DFT results

| Formula | Symmetry | Functional | Remark | Magnetic moment [μB per formula unit] |
|---|---|---|---|---|
| Ni$_7$Au$_2$ | P-62m | PBEsol | another spin order may be lower | 4.29 |